Computed values

* Mo2WO8 (P-3m1): DFT (r2SCAN) volume 15.7 Å³ per atom
* FeEr7I12 (R-3): r2SCAN+rVV10 electron effective mass 4.10 electron masses
* Li2CaMgAl2N4 (Pc): an estimate of Ce³⁺'s light (r2SCAN+U ΔSCF and a learned potential's force constants, scaled to measurement) estimated energy of Ce³⁺'s 5d-4f emission 1.69 eV
* PtSn2/AlP(110) Schottky junction: DFT (r2SCAN) interface energy 0.88 J/m²
* AlW6Ta (P4/mmm), neutral W-on-Ta antisite, 32-atom cell: hybrid DFT (HSE06) density of states within about 0.4 eV of the Fermi level 0.541 states/eV per atom
* anatase (TiO2), K-for-Ti substitution: r2SCAN with HSE06 band edges unpaired electrons (charge +3) 0.00, unpaired electrons (charge +2) 1, unpaired electrons (charge +1) 0.00, unpaired electrons (charge -1) 0.00, unpaired electrons (charge -3) 0.00
* Pnma Pd3B(001)/Cmcm Sr2Ta2O7(010) stack: r2SCAN+rVV10 shortest distance across 1.42 Å, interface dipole 1.48 eV
* BiGa4Sb2Te (I-42m): r2SCAN+rVV10 mean Bader basin volume (Ga) 22.2 Å³, mean Bader basin volume (Bi) 39.5 Å³, mean Bader basin volume (Sb) 38.1 Å³, mean Bader basin volume (Te) 40.8 Å³
* In3AgSb2Te2 (P-4m2), electrons: HSE06 + SOC Seebeck coefficient at 900 K (doping 1e+18 per cm³) -161 μV/K, Seebeck coefficient at 900 K (doping 1e+19 per cm³) -140 μV/K
* C28H18N4O4S4 (P-1): r2SCAN+rVV10 calculated least direct gap 1.32 eV
* MnCeBa2S5 (Cmc2_1): r2SCAN+rVV10 electron mass (along a) 9.9 m_e
* MoxW1−xSe2 (x = 0.639) (P6_3/mmc), random alloy: hybrid DFT (HSE06) gaps to the conduction edge at other points (K) 1.60 eV